1. Ga0.7Ta0.3O1.8 on top of gallium nitride: r2SCAN with hybrid band edges (remark: a learned potential made the glass; this method failed a lab check: barrier for electrons) CBO (insulator relative to the semiconductor) 1.28 eV
2. Ca4PCl5 (C2/m): r2SCAN+rVV10 Vzz(P) 0.54 ×10²¹ V/m², P quadrupolar asymmetry parameter ηQ 0.92
3. Pd14AuAl (Amm2): r²SCAN total spin magnetic moment with spin-orbit coupling 2.67 μB per formula unit
4. Mg8Rh2Ga (C2/m): r²SCAN real part of the dielectric function at 633 nm -10, Im(ε) at 633 nm 26
5. Ta2GaC MAX phase (P63/mmc), (10-11) surface, ending in half a plane of C over Ga: r²SCAN average surface stress (fxx + fyy)/2 (positive in tension) 1.7 N/m
6. Sc3ZrO5N (I212121): r2SCAN+rVV10 magnetic moment per atom 0.00 μ_B/atom
7. trigonal discandium carbide (0001)/rhombohedral NaErS2(10-14): r2SCAN+rVV10 (remark: this method failed a lab check: work of separation) ideal work of separation (W_sep) 1.22 J m-2
8. NaLaSe2 (R-3m), at 300 kelvin: r2SCAN+rVV10 median velocity of phonons carrying heat along the worst-conducting direction 0.94 km/s, median lifetime of heat-carrying phonons along the direction of lowest thermal conductivity 11 ps
9. amorphous 44.4ZrO2·16La2O3·32.1SiO2·7.4Al2O3: r2SCAN+rVV10 (remark: a learned potential made the glass) average Al Born effective charge Z* 2.86 e, average La Born effective charge Z* 4.12 e, average O Born effective charge Z* -2.22 e, average Si Born effective charge Z* 3.40 e, average Zr Born effective charge Z* 4.77 e
10. Bi2TeO5 (P2_1/c): r2SCAN+SOC valence-band spin-splitting energy 0.00 meV, linear-in-k valence-band spin-splitting parameter 0.00 eV Å, spin-orbit-induced spin splitting in the conduction band 0.00 meV, spin-splitting strength α in the conduction band 0.00 eV Å
11. delafossite LaCuO2 (R-3m): r²SCAN αa (300 K) 3.4 ×10⁻⁶ K⁻¹, thermal expansion coefficient along the b axis at 300 K 3.4 ×10⁻⁶ K⁻¹, axial thermal expansivity αc at 300 K 3.9 ×10⁻⁶ K⁻¹
12. silver orthosilicate (P4_2/n): r2SCAN+SOC (remark: The undoped crystal's own electrons and holes change the coefficient by 10 μV/K or more up to 10¹⁸ per cm³ at 900 K, and the second set's often at heavier doping and lower temperature too. Those values hang on the gap, and on giving electrons and holes the same relaxation time. r2SCAN usually makes a gap too narrow. HSE06 gives these bands a gap of 1.84 eV) Seebeck coefficient along a at zero doping and T = 600 K -242 μV K⁻¹, Seebeck coefficient along a at zero doping and T = 900 K -222 μV K⁻¹, Seebeck tensor component Scc at 600 K without doping -232 μV K⁻¹, Seebeck tensor component Scc at 900 K without doping -246 μV K⁻¹
13. VFe14Ge (Cmmm): r²SCAN shear modulus 70 GPa, tensile modulus 183 GPa
14. amorphous Ge35As31Te34: r2SCAN+rVV10 (remark: a learned potential made the glass) specific heat capacity in the harmonic approximation at 100 K 0.198 J g⁻¹ K⁻¹, specific heat capacity in the harmonic approximation at 150 K 0.232 J g⁻¹ K⁻¹, specific heat capacity in the harmonic approximation at 200 K 0.247 J g⁻¹ K⁻¹, specific heat capacity in the harmonic approximation at 250 K 0.255 J g⁻¹ K⁻¹, specific heat capacity in the harmonic approximation at 300 K 0.260 J g⁻¹ K⁻¹, specific heat capacity in the harmonic approximation at 400 K 0.265 J g⁻¹ K⁻¹
15. MgZr2Pd3 (P4/mmm): r²SCAN theoretical E_gap 0.00 eV
16. Cs2KTl3I6 (Cm): LAK (remark: doubtful: it includes the strain energy of another functional's geometry) mixing enthalpy with respect to R3m KTlI2 and R3m CsTlI2 4.253 meV/atom
17. IrPSe (Pca2_1): r²SCAN electronic dielectric constant 14.2, lattice contribution to the static dielectric constant 3.12, real part of the refractive index 3.77, n_max − n_min 0.075, normal-incidence reflectance below the band gap 0.337, electronic polarizability 9.66 Å³ per formula unit
18. Fe2Co3Al (Cmmm): r²SCAN volume per atom 11.4 Å³ per atom
19. CuVP2S6 (P1): r2SCAN+rVV10 maximum magnetic moment on an individual atom 1.73 μ_B, magnetization 0.12 T, energy gain of the FM state over the most stable alternative spin configuration 3.3 meV per magnetic atom
20. Ag2SiTe3 (Cc), (11-1) facet: r2SCAN+rVV10 surface energy per unit area 0.40 J m-2
21. CaTaB4 (P6/mmm): r²SCAN interband ε2 at 3 eV 12, interband ε2 at 5 eV 10
22. SrNi3Ge2 (P6_3/mmc), (10-11) facet, terminated by Ge (out of SrNiGe) over Ni and Ni: r²SCAN E_vac − EF 3.99 eV
23. YW4O12 (Fmmm): r2SCAN+U formation energy per atom -2.41 eV atom⁻¹
24. Ag7CoF12 (P-1): r2SCAN+U mean Co spin magnetic moment including the spin polarization it induces 4 μ_B
25. ScZr2Ti2 (P4/mbm): r²SCAN width of the energy range where the principal components of Re ε differ in sign 0.00 eV, average interband ε₂ between 800 and 2500 nm 36
26. YScO2(O2) (Cm): GW (G0W0 from r2SCAN) theoretical E_gap 6.19 eV
27. O-terminated diamond(111)–titanium monosilicide interface: r2SCAN with HSE06 band edges (remark: this method failed its lab check) Ec − EF at the interface 3.25 eV, EF − Ev at the interface 2.05 eV
28. Nb6WSi (Pm-3): SevenNet-0 (machine-learned potential) lowest optical-branch frequency at the BZ center (negative for an imaginary mode) 99.82 cm⁻¹
29. ordered Mg0.2Hg0.8Se (I-4m2), interstitial H atom: a hydrogen-like model (on r2SCAN+rVV10's band mass) (remark: a hydrogen-like estimate) deepest defect energy level (above the VBM or below the CBM, whichever is closer) 0.00 eV, donor ionization energy 0.00 eV
30. MnRhP (Pnma): rMS-RPBEl density of electronic states g(E) within roughly 0.4 eV on either side of the Fermi level 0.299 states/eV per atom, spin polarisation of the electronic states near the Fermi level -32.20 %, maximum local spin moment 3.299 μ_B
31. TiMoAl2 (Imm2), (010) facet, thickness t = 10.5 Å: mBEEF E_vac − EF 4.40 eV
32. Sr2LaGaO5 (Fmmm), V on Ga's site, in the growth that favours it most: r2SCAN with HSE06 band edges formation energy with the Fermi level at midgap 0.58 eV